Computed values

Formula & Space group & Case & Theory & Remark & Result \\
\hline
Bi$_4$In$_2$S$_9$ & P$\bar{3}$c1 & missing Bi atom, Wyckoff position 4d (1/3, 2/3, 0.02) & HSE & further charges may be stable & (+/-) defect level above the top of the valence band 0.44 eV; (+/-) defect level below the bottom of the conduction band 0.82 eV; (-/3-) defect level above the top of the valence band 0.44 eV; (-/3-) defect level below the bottom of the conduction band 0.82 eV \\
I41/amd Sn(100) on R-3 CaPdF6(01-12) & - & - & r2SCAN+rVV10 & - & minimum interfacial distance 1.98 Å; interfacial dipole energy -2.97 eV \\
Ba$_3$Ag$_3$Ga$_8$ & Immm & - & r²SCAN & - & ε″ (interband, 3 eV) 16; ε″ (interband, 5 eV) 4.5 \\
Tl3PrY2Se6 & C2/m & - & r2SCAN+rVV10 & - & NN Y–Se separation 2.87 Å; NN Pr–Se separation 2.97 Å; NN Tl–Se separation 3.25 Å \\
Zn$_3$SeTe$_2$ & Pmm2 & - & r²SCAN & - & lattice parameter a 4.227 Å; unit cell dimension b 12.67 Å; c lattice constant 5.947 Å \\
RbOsTeO$_6$ & P312 & - & r2SCAN shifted to the HSE06 gap & - & ordinary index n$_o$ at 589 nm (E ⊥ c) 2.56; n (E ∥ c, λ = 589 nm) 1.85 \\
Ta2RhAu & P4mm & - & r²SCAN & - & reflectivity for light of wavelength 450 nm 55 %; reflectivity for light of wavelength 550 nm 52 %; reflectivity for light of wavelength 633 nm 52 %; reflectivity for light of wavelength 650 nm 51 % \\
Pb(001) on CoSi2(111) (fluorite structure) & - & - & r2SCAN+rVV10 & - & ideal work of separation 1.69 J m⁻²; metal–substrate work of adhesion W$_a$ (not exceeding 2σ_metal) 0.93 J m⁻²; contact angle θ 0 degrees; interface distance d$_{int}$ 2.13 Å \\
MoTe$_2$ & P$\bar{6}$m2 & - & r2SCAN+rVV10 and r2SCAN & - & maximum longitudinal piezoelectric modulus e 0.30 C m⁻²; maximum d$_{33}$ over all directions 3.3 pC/N; max. piezo charge constant d (shear mode) 6.6 pC/N; magnitude of the hydrostatic piezoelectric coefficient d$_h$ 0.0 pC/N; largest longitudinal open-circuit electric field per unit uniaxial stress 18.2 mV m/N; largest squared electromechanical coupling coefficient for thickness vibration 0.4 % \\
Sr$_2$NdBiO$_6$ & P2$_1$/c & - & r²SCAN & 4f levels left out & ΔE$_{hull}$ 0.0 meV atom⁻¹; density ρ 6.65 g/cm3; formation energy E$_f$ calculated with spin–orbit coupling (SOC) -2.543 eV per atom \\
CaMg3 & P63/mmc & (10-11) surface, 3.9 Å film & GGA-PBEsol & - & surface energy γ 0.7 J m⁻² \\
CaRu$_2$P$_2$ & I4/mmm & p-type transport & HSE06 with spin–orbit coupling & - & absolute Seebeck coefficient S(T = 900 K) at doping level N = 1e+18 cm⁻³ -2 uV/K; absolute Seebeck coefficient S(T = 900 K) at doping level N = 1e+19 cm⁻³ -2 uV/K; absolute Seebeck coefficient S(T = 900 K) at doping level N = 1e+20 cm⁻³ -2 uV/K; absolute Seebeck coefficient S(T = 900 K) at doping level N = 1e+21 cm⁻³ -3 uV/K \\
CoPd6Cu & Fm-3m & - & r²SCAN & metallic, and in good metals electrons carry most of the heat & Pugh's ductility index (B/G) 3.31; longitudinal acoustic velocity 4.70 km/s; transverse wave speed c$_T$ 2.18 km/s; mean sound speed 2.45 km/s; Debye temperature 302 K; κ$_{min}$ 0.86 W/m·K \\
ordered Ba$_{0.8}$Sr$_{0.2}$O & I4/m & strained +3.38% in shear between [110] and [001] & GGA-PBEsol & - & energy difference ΔE with respect to the unstrained lattice 2.595 meV atom⁻¹; shear stress 1.239 GPa \\
pyrochlore Lu$_2$Ti$_2$O$_7$ & - & - & DD-RSH-CAM+SOC & - & calculated minimum direct energy gap 5.522 eV \\
ZrNbAg & P4/nmm & - & r²SCAN & - & ε″ (interband, 0.5 eV) 47; ε″ (interband, 0.75 eV) 35; ε″ (interband, 1 eV) 30; ε″ (interband, 1.25 eV) 27; ε″ (interband, 1.5 eV) 27; ε″ (interband, 2 eV) 27 \\